Calculated properties

Li2Ga2Te3S (space group C2, #5) | r2SCAN | volume of the conventional unit cell: 435.5 Å³ | number of formula units Z: 2
BeCdSnGeP4 (space group I-4, #82) | MACE-MPA-0 (machine-learned potential) | volume of the conventional unit cell (Z = 2): 347.8 Å³
MgCd3Pt4In4 (space group P-43m) | r2SCAN | volume of the conventional unit cell: 259.0 Å³ | number of formula units Z: 1
AlSCl (space group P3m1) | HSE06+D3 | volume of the conventional unit cell (Z = 1): 71.89 Å³ | volume per atom: 23.96 Å³
MgRu2CoC (space group P4/mmm, #123) | PBEsol | volume of the conventional unit cell (Z = 1): 60.21 Å³
B1 LiBr | vdW-DF2 | volume of the conventional unit cell (8 atoms): 179.1 Å³
ordered Hf0.5Zr0.5B (space group P4/mmm, #123) | TPSS | volume of the conventional unit cell: 57.27 Å³ | number of atoms in the cell: 4
InAlSn (space group P2, #3) | r2SCAN | volume of the conventional unit cell (Z = 26): 2062 Å³ | volume per atom: 26.43 Å³
NbBeH (space group Cmcm, #63) | r2SCAN | volume of the conventional unit cell (Z = 4): 111.6 Å³
ordered CuGaTe1.5S0.5 (space group C2, #5) | HSEsol | volume of the conventional unit cell (16 atoms): 389.3 Å³
Co2Se3 (space group R-3c, #167) | r2SCAN | volume of the conventional unit cell (hexagonal axes, 30 atoms): 495.7 Å³
Th2PbBi (space group R-3m, #166) | r2SCAN | volume of the conventional unit cell (hexagonal axes): 410.3 Å³ | number of atoms in the cell: 12
PdPt5Fe2 (space group I4/mmm, #139) | HSE06 (remark: not the ground state) | volume of the conventional unit cell: 234.8 Å³ | number of formula units Z: 2 | volume per atom: 14.68 Å³
CaMgZnIn (space group F-43m, #216) | r2SCAN | volume of the conventional unit cell (16 atoms): 362.7 Å³ | volume per atom: 22.67 Å³
CaYMg (space group I4mm, #107) | r2SCAN | volume of the conventional unit cell (6 atoms): 193.6 Å³
La2Ti2O7 (space group P21) | r²SCAN+rVV10 | volume of the conventional unit cell: 554.0 Å³ | number of atoms in the cell: 44
Mg5S4Se (space group R3m, #160) | r2SCAN | volume of the conventional unit cell (hexagonal axes): 701.3 Å³ | number of formula units Z: 3
Au3InSn4 (space group P-3m1, #164) | PBEsol | volume of the conventional unit cell (Z = 2): 386.2 Å³ | volume per atom: 24.14 Å³
VW6O12 (space group R-3, #148) | r²SCANh | volume of the conventional unit cell (hexagonal axes): 672.6 Å³ | number of formula units Z: 3
AlAsO4 (space group Pbcn, #60) | r2SCAN | volume of the conventional unit cell (Z = 4): 208.1 Å³
GaIn3N4 (space group P-43m, #215) | revTPSS | volume of the conventional unit cell: 117.5 Å³ | number of formula units Z: 1 | volume per atom: 14.69 Å³
Sr2NbO4 (space group I4/mmm, #139) | r2SCAN | volume of the conventional unit cell: 204.5 Å³ | number of formula units Z: 2
sulvanite (Cu3VS4) | PBEsol | volume of the conventional unit cell: 150.3 Å³ | number of formula units Z: 1
SrZrO3 (space group Imma, #74) | rigid-ion Morse (force field) | volume of the conventional unit cell: 282.0 Å³ | number of atoms in the cell: 20 | volume per atom: 14.10 Å³